DFT results

r²SCAN+rVV10 shifted to the HSE06 gap run on AsCl6Cs2Na (Fm-3m, no. 225) finished: direct absorption onset at α = 10 μm⁻¹ = 4.22 eV, direct optical absorption coefficient α at λ = 589 nm = 0.00 per μm, ideal PCE at 0.5 μm absorber thickness (direct transitions only) = 0.0 %
r²SCAN+U shifted to the HSE06 gap run on CeCs2F6Na (Fm-3m, no. 225) finished: direct absorption onset at α = 10 μm⁻¹ = 6.05 eV, direct optical absorption coefficient α at λ = 589 nm = 0.00 per μm, ideal PCE at 0.5 μm absorber thickness (direct transitions only) = 0.0 %
r²SCAN+rVV10 shifted to the HSE06 gap run on Br6Fr2RbSb (Fm-3m, no. 225) finished: direct absorption onset at α = 10 μm⁻¹ = 3.77 eV, direct optical absorption coefficient α at λ = 589 nm = 0.00 per μm, ideal PCE at 0.5 μm absorber thickness (direct transitions only) = 1.0 %
r²SCAN shifted to the HSE06 gap run on F6HgTh (Fm-3m, no. 225) finished: direct absorption onset at α = 10 μm⁻¹ = 6.29 eV, direct optical absorption coefficient α at λ = 589 nm = 0.00 per μm, ideal PCE at 0.5 μm absorber thickness (direct transitions only) = 0.0 %